Formula & Symmetry & Functional & Largest purely electronic Pockels coefficient r$_{el}$ [pm/V] \\
\hline
BaLaScO$_4$ & #107 & r2SCAN & 0.64 \\
AgAlTeS & I212121 & r2SCAN and r2SCAN+rVV10 & 1.26 \\